When tetragonal LiNiN (space group P4/mmm) is calculated with r2SCAN, the volume of the conventional unit cell is 31.98 Å³ and the number of formula units Z is 1.
We ran r2SCAN+rVV10 on triclinic AgTaCl7 (space group P-1) and found that its unit cell volume (Z = 2) is 471.8 Å³.
When tetragonal Sc2MnRuCo4C2 (space group I4/mmm) is calculated with r2SCAN, the unit cell volume (Z = 2) is 236.1 Å³.
We ran r2SCAN+rVV10 on FeSe (space group I-4m2) and found that its unit cell volume (4 atoms) is 87.96 Å³.
When monoclinic Zr2TaNbO8F2 (space group P2) is calculated with HSE06, the unit cell volume is 185.2 Å³ and the number of atoms in the cell is 14.
We ran HSE06 on monoclinic vanadium diphosphide (space group C2/m) and found that its unit cell volume is 158.7 Å³, its number of atoms in the cell is 12 and its volume per atom is 13.23 Å³.
We ran r2SCAN on hexagonal Zr3Ti3Sn2 (space group P-6m2) and found that its conventional cell volume is 161.8 Å³, its number of formula units Z is 1 and its volume per atom is 20.22 Å³.
When triclinic CdHg3Mg2O6 (space group P1) is calculated with PBEsol, the unit cell volume (Z = 1) is 182.6 Å³.
We ran PBEsol on tetragonal HfZr2TiO8 (space group I-4) and found that its unit cell volume is 260.1 Å³ and its number of formula units Z is 2.
We ran PET-MAD-S 1.6+D3(BJ) (machine-learned potential) on TiZr3O8 (space group I4/mmm) and found that its cell volume V is 250.5 Å³, its number of formula units Z is 2 and its volume per atom is 10.44 Å³.
We ran vdW-DF-cx on monoclinic TiNb2S9 (space group P21/m) and found that its unit-cell volume is 422.9 Å³ and its number of atoms in the cell is 24.
We ran r2SCAN on HfLi4Zn (space group F-43m) and found that its unit cell volume (Z = 4) is 382.9 Å³ and its volume per atom is 15.96 Å³.
We ran r2SCAN on cubic Pb3WS6 (space group Fm-3m) and found that its cell volume V is 1033 Å³ and its number of atoms in the cell is 40.
When tetragonal Nb3Re2Sb2 (space group I4/mmm) is calculated with r2SCAN, the volume of the unit cell (Z = 2) is 286.9 Å³.
When rhombohedral TaWC2 (space group R-3m) is calculated with r2SCAN, the cell volume (hexagonal axes, 12 atoms) is 128.8 Å³.
We ran SG4 on D019 V3Sn and found that its volume of the unit cell (8 atoms) is 120.6 Å³.